Computed values

Q: What does r2SCAN+rVV10 give for SiO$_2$(100) (I$\bar{4}$2d)/RhF$_3$(10$\bar{1}$4) (R$\bar{3}$c)?
A: The shortest distance across is 1.63 Å.

Q: What does r2SCAN+rVV10 give for Pm-3m LaPd3(100) on Pnma MoO3(100)?
A: The shortest distance across is 2.07 Å and the interface dipole is -3.56 eV.

Q: What does r2SCAN+rVV10 give for NiGe(101) (Pnma)/Ag$_3$AsS$_4$(010) (Pmn2$_1$)?
A: The shortest distance across is 2.23 Å and the interface dipole is -0.12 eV.

Task: estimate the r2SCAN+rVV10 result for WTe$_2$(001) (Pmn2$_1$)/LuNiSb(110) (F$\bar{4}$3m).
Answer: shortest distance across 2.47 Å and interface dipole 0.79 eV

Q: What does r2SCAN+rVV10 give for Pd$_3$Sn(111) (Pm$\bar{3}$m)/Te$_2$O$_5$(001) (P2$_1$)?
A: The shortest distance across is 2.13 Å and the interface dipole is -0.70 eV.

Q: What does r2SCAN+rVV10 give for Fm-3m HfN(100) on R-3m NaTlO2(10-11)?
A: The shortest distance across is 1.85 Å and the interface dipole is -1.58 eV.

Q: What does r2SCAN+rVV10 give for YSi$_2$(001) (I4$_1$/amd)/CaTe(100) (Fm$\bar{3}$m)?
A: The shortest distance across is 3.02 Å and the interface dipole is 0.58 eV.

Task: estimate the r2SCAN+rVV10 result for ScPd$_3$(100) (Pm$\bar{3}$m)/ZnIn$_2$Se$_4$(100) (I$\bar{4}$).
Answer: shortest distance across 2.42 Å and interface dipole -0.945 eV

Task: estimate the r2SCAN+rVV10 result for ZrMo$_2$(110) (Fd$\bar{3}$m)/BiVO$_4$(010) (Pbcn).
Answer: shortest distance across 2.08 Å and interface dipole -0.882 eV

Task: estimate the r2SCAN+rVV10 result for NbP(001) (I4$_1$md)/HfO$_2$(11$\bar{1}$) (P2$_1$/c).
Answer: shortest distance across 2.14 Å

Task: estimate the r2SCAN+rVV10 result for I41md TaP(001) on Fm-3m TbN(100).
Answer: shortest distance across 2.08 Å

Task: estimate the r2SCAN+rVV10 result for GaAs(100) (F$\bar{4}$3m)/BeTe(100) (F$\bar{4}$3m), coincidence cell 2.
Answer: shortest distance across 2.25 Å